DFT results

[r2SCAN] Ho₂Cu₂In (P4/mbm, No. 127): cell volume per atom = 20.5 Å^3/atom
[r2SCAN] Na2LiAs2 (C2/m): hyperbolic spectral bandwidth Δ(ħω) = 0.44 eV, ⟨ε_2^inter⟩ (800–2500 nm) = 3.5
[r2SCAN] scheelite-type LuVO₄ (I4₁/a, No. 88), +4.5% shear, axes [100] and [001]: frequency of the lowest Γ-point optical mode (negative values denote imaginary frequencies) = 109.4 1/cm, ⟨ε_∞⟩ = 4.852, zero-frequency electronic refractive index (directional average) = 2.203
[PBE0] AlN, C-Zr pair (C_{N}–Zr_{Al}) (remark: C_N–Zr_Al(+4) may not be converged): binding energy (C_{N}••• + Zr_{Al}• -> (C_{N}-Zr_{Al})••••, positive = bound) = -0.59 eV
[AM05] NiPtAl₂ (P4/mmm, No. 123): density of states within about 0.2 eV of the Fermi energy = 0.415 states/eV per atom, mean magnitude of the group velocity on the Fermi surface = 6.574 10⁵ m/s
[r2SCAN] BaGeTeO₆ (P6̄c2, No. 188): in-plane (ab) electron effective mass = 0.47 m_0, conduction-band effective mass along c = 0.68 m_0
[r2SCAN] ordered PbZr₀.₅Ti₀.₅O₃ (P4mm, No. 99): nearest-neighbour bond length d(Ti–O) = 1.76 Å, nearest-neighbour bond length d(Zr–O) = 1.96 Å, nearest-neighbour bond length d(Pb–O) = 2.49 Å
[r2SCAN+U+rVV10 shifted to the HSE06 gap] CrNbI₆ (Cm, No. 8): computed excess of the optical onset over the energy gap = 0.06 eV, direct absorption onset at α = 10 μm⁻¹ = 0.94 eV, direct absorption coefficient at 589 nm = 9.0 per μm, ideal solar conversion efficiency of a 0.5 micron thick PV cell without phonon-assisted absorption = 21.1 %
[r2SCAN] Ti₂AgAl (P4/mmm, No. 123): average Bader charge of Ti = 0.96 e, average Bader charge of Ag = -1.73 e, average Bader charge of Al = -0.18 e
[PBEsol] Ti23Te10 (C2/m): ΔE_f = -0.48 eV atom⁻¹
[r2SCAN+rVV10] rhombohedral nickel(II) sulfide (112̄0)/cubic barium stannate (100) junction (remark: this method failed a lab check: work of separation): separation work = 0.82 J/m²
[r2SCAN] Ca2AuGe3 (Fddd): cell volume per atom = 22.6 Å^3/atom
[r2SCAN] CsRbTeF₆ (P3, No. 143): elastic tensor component C11 = 37.9 GPa, elastic tensor component C12 = 23.4 GPa, elastic tensor component C13 = 18.2 GPa, elastic tensor component C33 = 35.4 GPa, elastic tensor component C44 = 13.8 GPa, elastic tensor component C14 = -0.1 GPa
[r2SCAN+rVV10 with HSE06 band edges] trigonal lanthanum oxyselenide (0001) on a tetragonal copper indium diselenide (101) substrate: ΔE_v (La₂O₂Se relative to CuInSe₂) = -0.363 eV, ΔE_c (La₂O₂Se relative to CuInSe₂) = 2.16 eV
[r2SCAN+rVV10 shifted to the HSE06 gap] C16H13Cl2N3S (C2/c): static refractive index n(0) = 1.93, ion-clamped dielectric constant = 3.72, index of refraction n for 589 nm light = 2.06, long-wavelength birefringence = 0.580, birefringence Δn at 589 nm = 0.796, V_d = 6.2
[r2SCAN] Ga₆PAs₃Sb₂ (P3m1, No. 156): cell volume per atom = 24.3 Å^3/atom